With r²SCAN+U, we obtain for orthorhombic MgCrVO$_{4}$ in Imma, no. 74 a mass density of 4.31 g/cc and an energy relative to competing phases of 5 meV/atom.

Calculations on orthorhombic La$_{2}$IrPd in Amm2, no. 38 with r²SCAN yield an incompressibility of 84 GPa.

With HSE, we obtain for tetragonal Zn$_{5}$OTe$_{4}$ in I-4, no. 82 a computed bandgap of 1.46 eV.

Calculations on CsAg7S4 in P4/n with r²SCAN yield an E_above_hull of 6 meV/atom, an energy of cohesion of 3.04 eV per atom and a mass density of 6.35 g/cc.

With r²SCAN, we obtain for cubic TaCo$_{4}$Pd in F-43m, no. 216 a Ta-site V$_{zz}$ of 0.00 ×10²¹ V/m², a Co-site V$_{zz}$ of -4.49 ×10²¹ V/m², an EFG asymmetry (Co) of 0.00, a size of the Co NMR quadrupolar coupling C$_{Q}$ of 45.6 MHz, a highest NQR transition frequency for Co of 9.78 MHz and a Pd-site V$_{zz}$ of 0.00 ×10²¹ V/m².

With r²SCAN+U, we obtain for the (101̄) face of Sr₂CoWO₆ (strontium cobalt tungstate) in P2₁/c, #14 (top layer O, then O and O) a Co magnetic moment (topmost sites, within atomic spheres) of 2.46 Bohr magnetons.

With r²SCAN+rVV10, we obtain for non-crystalline In$_{28}$Zn$_{15.1}$O$_{57}$ (remark: a learned potential made the glass) a harmonic heat capacity at 100 K of 0.184 J g⁻¹ K⁻¹, a harmonic heat capacity at 150 K of 0.263 J g⁻¹ K⁻¹, a harmonic heat capacity at 200 K of 0.322 J g⁻¹ K⁻¹, a harmonic heat capacity at 250 K of 0.364 J g⁻¹ K⁻¹, a harmonic heat capacity at 300 K of 0.393 J g⁻¹ K⁻¹ and a harmonic heat capacity at 400 K of 0.429 J g⁻¹ K⁻¹.

Calculations on the Au/CdSe (10-10) interface with r²SCAN with HSE06 band edges (remark: this method failed a lab check: a barrier's change between two contacts on one III–V crystal; this method failed a lab check: a barrier's change between two nitrides or other such compounds on Si or Ge) yield an electron Schottky barrier of 0.41 eV and a hole Schottky barrier of 1.00 eV. As measured, Au on CdSe has a Schottky barrier for electrons of 0.49 eV (300 K, vacuum cleaved, photoresponse).